Computed values

We ran r²SCAN on Ag₃CdAu₂Pd₆ [I4mm] and found that its mean density of states in a window of roughly ±0.4 eV centred on E_F is 0.494 states/eV per atom. We ran HSE06 on HfTa2N [P4/nmm] and found that its mean density of states in a window of roughly ±0.4 eV centred on E_F is 0.469 states/eV per atom. When Ga₅InSr₄Si₂ [Imm2] is calculated with r²SCAN, the mean density of states in a window of roughly ±0.4 eV centred on E_F is 0.352 states/eV per atom. We ran rVV10 on NbTiCAs [P6₃mc] and found that its mean density of states in a window of roughly ±0.4 eV centred on E_F is 0.319 states/eV per atom. We ran HSE03 on a substitutional platinum impurity at the iridium site (Pt_Ir) in Al₄Pd₃Ir [R3] (on 1 of 4 sublattice sites) and found that its mean density of states in a window of roughly ±0.4 eV centred on E_F is 0.315 states/eV per atom. When neutral antisite vanadium on the iron sublattice in GaFeV₂ [Ama2] (32-atom simulation cell) is calculated with HSE06, the mean density of states in a window of roughly ±0.4 eV centred on E_F is 0.458 states/eV per atom. When CaFe2B2 [I4/mmm] is calculated with SOGGA11, the mean density of states in a window of roughly ±0.4 eV centred on E_F is 0.762 states/eV per atom, the highest spin moment of any atom is 0.748 μ_B, the MAE per atom (> 0 for easy axis) is -0.004 meV atom⁻¹, the magnetocrystalline anisotropy energy per unit volume (positive values favor an easy axis) is -0.052 MJ/m³ and the orbital contribution to the magnetic moment of the most magnetic element is 0.017 μ_B. When AgPSe [Pnma] is calculated with r²SCAN, the mean density of states in a window of roughly ±0.4 eV centred on E_F is 0.120 states/eV per atom. When LaPdIn4 [Cmcm] is calculated with r²SCAN, the mean density of states in a window of roughly ±0.4 eV centred on E_F is 0.348 states/eV per atom. When NbZr₂ScC₄ [Imma] is calculated with HSE06, the mean density of states in a window of roughly ±0.4 eV centred on E_F is 0.130 states/eV per atom. When a neutral S vacancy (site 1 of 2) in SnSTe [R3m] (24-atom cell) is calculated with HSE06, the mean density of states in a window of roughly ±0.4 eV centred on E_F is 0.162 states/eV per atom. When Sn₂Ag₂Ca₃As₄ [P3̄m1] (+1% isotropic strain within the (0001) plane) is calculated with vdW-DF3-opt2, the mean density of states in a window of roughly ±0.4 eV centred on E_F is 0.154 states/eV per atom. We ran r²SCAN+D3(BJ) on Ga₃Au₃Se₄Te₂ [Cm] (in the In₃Ga₃Se₄Te₂ lattice) and found that its mean density of states in a window of roughly ±0.4 eV centred on E_F is 0.325 states/eV per atom. When Cr [Pm3̄n] is calculated with vdW-DF3-opt2, the mean density of states in a window of roughly ±0.4 eV centred on E_F is 0.829 states/eV per atom. We ran r²SCAN+SOC on a substitutional cadmium impurity at the gallium site (Cd_Ga) (next to 1 Ga, 5 Hf and 3 Zn) in Ga₃ZnHf₃ [C2/m] (on 1 of 18 sublattice sites) and found that its mean density of states in a window of roughly ±0.4 eV centred on E_F is 0.468 states/eV per atom. We ran HISS on La2PdZn2 [C2/m] and found that its mean density of states in a window of roughly ±0.4 eV centred on E_F is 0.519 states/eV per atom. We ran AM05 on a neutral missing gold atom (V_Au) in AuNiNb₆ [Pm3̄] (32-atom simulation cell) and found that its mean density of states in a window of roughly ±0.4 eV centred on E_F is 1.174 states/eV per atom. We ran PBEsol on ordered Ta₀.₅Nb₀.₅V₅ [C2/m] and found that its mean density of states in a window of roughly ±0.4 eV centred on E_F is 1.557 states/eV per atom, its Hill-averaged shear modulus G_H is 40.01 GPa, its modulus of elasticity (Hill average) is 112.3 GPa, its highest Γ-point phonon frequency of the simulation cell is 267.7 cm-1, its mixing energy relative to NbV₅ and TaV₅ in the P3̄m1 structure is -0.711 meV atom⁻¹ and its ν_H is 0.403. When a substitutional zirconium impurity at the tantalum site (Zr_Ta) (site 1 of 2) in Ir₃Ta [R3̄m] (on 1 of 12 sublattice sites) is calculated with PBEsol, the mean density of states in a window of roughly ±0.4 eV centred on E_F is 0.431 states/eV per atom. We ran optB86b-vdW on a neutral native nickel interstitial (Niᵢ) in NiPd₃Ca₂As₄ [P4̄m2] (30-atom simulation cell) and found that its mean density of states in a window of roughly ±0.4 eV centred on E_F is 0.492 states/eV per atom. We ran r²SCAN+SOC on PtRu₅ [P6̄2m] and found that its mean density of states in a window of roughly ±0.4 eV centred on E_F is 0.902 states/eV per atom. We ran LDA on ordered InAs₀.₆Sb₀.₄ [C2/m] and found that its mean density of states in a window of roughly ±0.4 eV centred on E_F is 0.544 states/eV per atom. When RuFe₂LaSr₂O₉ [P3̄m1] is calculated with r²SCAN+rVV10, the mean density of states in a window of roughly ±0.4 eV centred on E_F is 0.229 states/eV per atom, the electron spin polarization in an energy window around E_F is -20.06 % and the highest spin moment of any atom is 3.612 μ_B. We ran HISS on a substitutional bromine impurity at the sulfur site (Br_S) in TiS [P6̄m2] (on 1 of 18 sublattice sites) and found that its mean density of states in a window of roughly ±0.4 eV centred on E_F is 0.159 states/eV per atom.